First-principles data

Cd1 Mg1 Se1 Te1(010) (Cc), 17.6 Å slab; TM; computed minimum vertical band gap: 1.949 eV